DFT results

At the r2SCAN+rVV10 with HSE06 band edges level, NaBr(100) [Fm3̄m]/AgBr(100) [Fm3̄m] shows a VBO (NaBr − AgBr) of -1.35 eV and a CBO (NaBr − AgBr) of 2.05 eV. At the r2SCAN+rVV10 level, Ga2Te3 (C2/m) shows a minimum Ga–Te interatomic distance of 2.57 Å. At the PBE0-1/3 level, Al₇P₄As₃ (R3m) shows a calculated E_g of 3.11 eV. At the r2SCAN meta-GGA level, Y2MoSiO8 (I-4) (remark: signs depend on the cell's orientation) shows a r41 (electronic contribution) of -0.83 pm/V, a r63 (electronic contribution) of -0.76 pm/V, a r51 (electronic contribution) of 0.68 pm/V and a r13 (electronic contribution) of 0.63 pm/V. At the r2SCAN meta-GGA level, CaNiSi₂ (R3̄m) shows an elastic Debye temperature θ_D of 486.6 K. According to r2SCAN meta-GGA, HfTi₂NiPd₃As₄ (Pm) has a cell volume per atom of 16.5 Å³/atom. According to DD-RSH-CAM, a missing F atom in MgAu₂F₈ (P2₁/c) (4e site (0.43, 0.7, 0.28)) has a (0/+) charge transition level above the VBM of 3.20 eV, a (0/+) charge transition level below the CBM of 4.54 eV, a (−/0) charge transition level above the VBM of 6.60 eV and a (−/0) charge transition level below the CBM of 1.14 eV. According to r2SCAN+rVV10, CsErTa₆Br₁₈ (P3̄1c) has an electron effective mass in the ab plane of 7.7 m_0 and an electron mass parallel to the c-axis of 3.1 m_0.